{"formula": "CoCuSn2", "sg": "P-6m2", "case": "(11-20) surface, t_film = 10.0 Å", "xc": "DFT-HSE06", "remark": "doubtful", "work function [eV]": 4.5}
{"formula": "C16H10Fe4O12S4", "sg": "P-1", "xc": "r2SCAN+rVV10", "mean electron mass [electron masses]": 22.00}